r2SCAN+rVV10 shifted to the HSE06 gap predicts that Na₃La₂HoSe₆ (sodium lanthanum holmium selenide) in C2/m has a refractive index at 589 nm normal to the ab plane of 2.40, an index of refraction for a-polarized light (589 nm) of 2.57 and a RI at 589 nm (along b) of 2.57.
r2SCAN shifted to the HSE06 gap predicts that SrBPO₅ in P3₁21 has an ordinary-ray index of refraction at a wavelength of 589 nm of 1.64 and an index of refraction for c-polarized light (589 nm) of 1.66.
r2SCAN shifted to the HSE06 gap predicts that BaSnSi₂O₆ in Cmcm has an index of refraction for a-polarized light (589 nm) of 1.85, a RI at 589 nm (along b) of 1.82 and an index of refraction for c-polarized light (589 nm) of 1.86.
r2SCAN+rVV10 shifted to the HSE06 gap gives C₇H₂Cl₃N in P2₁/c a principal refractive index at 589 nm (45° from a) of 1.55, a RI at 589 nm (along b) of 1.96 and an index of refraction at 589 nm for light polarized 37° from the c-axis of 2.18.
r2SCAN shifted to the HSE06 gap+SOC gives K2YbI4 in I4/mmm an ordinary-ray index of refraction at a wavelength of 589 nm of 1.84 and an index of refraction for c-polarized light (589 nm) of 1.77.
r2SCAN shifted to the HSE06 gap predicts that CrVSe₃ (chromium vanadium selenide) in P2₁/m has an index of refraction at 589 nm for light polarized 7° from the c-axis of 3.19, a RI at 589 nm (along b) of 4.05 and a 589 nm index of refraction with vibration direction approximately normal to (100) of 3.89.
r2SCAN+U shifted to the HSE06 gap predicts that DyNi(SO₄)(OH)₃ in Pnma has an index of refraction for a-polarized light (589 nm) of 1.72, a RI at 589 nm (along b) of 1.70 and an index of refraction for c-polarized light (589 nm) of 1.71.
r2SCAN+rVV10 shifted to the HSE06 gap predicts that C14H9F3N3 in P-1 has an index of refraction at 589 nm along a principal axis tilted 21° from b of 1.59, an index of refraction for c-polarized light (589 nm) of 1.96 and a principal refractive index at 589 nm (31° from a) of 2.07.
When LiAlO2 (phase not stated) is measured, the refractive index is 1.624 (at 589 nm, in the basal plane). When LiAlO2 (γ, P41212) is measured, the refractive index is 1.6014 (single crystal, at 633 nm, along c). r2SCAN shifted to the HSE06 gap gives δ-LiAlO₂ an ordinary-ray index of refraction at a wavelength of 589 nm of 1.70 and an index of refraction for c-polarized light (589 nm) of 1.71.
r2SCAN shifted to the HSE06 gap gives Pr2H4S in R-3m an ordinary-ray index of refraction at a wavelength of 589 nm of 2.96 and an index of refraction for c-polarized light (589 nm) of 2.58.
r2SCAN shifted to the HSE06 gap predicts that YbP₂N₄ in Cc has a RI at 589 nm (along b) of 2.21, an index of refraction at 589 nm for light polarized 23° from the c-axis of 2.25 and a principal refractive index at 589 nm (16° from a) of 2.32.
r2SCAN+rVV10 shifted to the HSE06 gap predicts that Cs₂BaIn₂Br₆ (cesium barium indium bromide) in C2/m has a RI at 589 nm (along b) of 1.87, an index of refraction at 589 nm for light polarized 7° from the c-axis of 1.90 and a 589 nm index of refraction with vibration direction approximately normal to (100) of 2.15.
r2SCAN shifted to the HSE06 gap+SOC predicts that RbNaI₂ (rubidium sodium iodide) in R3̄m has an ordinary-ray index of refraction at a wavelength of 589 nm of 1.82 and an index of refraction for c-polarized light (589 nm) of 1.83.
Measurements on KOH (P21/m) find a refractive index of 1.497 (at 589 nm, greatest principal value). r2SCAN shifted to the HSE06 gap predicts that KOH in P2₁/c has an index of refraction at 589 nm for light polarized 4° from the c-axis of 1.53, a RI at 589 nm (along b) of 1.55 and a 589 nm index of refraction with vibration direction approximately normal to (100) of 1.56.
r2SCAN+rVV10 shifted to the HSE06 gap gives C₃₀H₃₀N₂O₁₆Tm₂ in P1̄ an index of refraction at 589 nm for light polarized 48° from the c-axis of 1.72, a principal refractive index at 589 nm (7° from a) of 1.77 and an index of refraction at 589 nm along a principal axis tilted 16° from b of 1.79.
r2SCAN shifted to the HSE06 gap gives Na₃B₆O₁₀Br in Pnma an index of refraction for a-polarized light (589 nm) of 1.59, a RI at 589 nm (along b) of 1.61 and an index of refraction for c-polarized light (589 nm) of 1.57.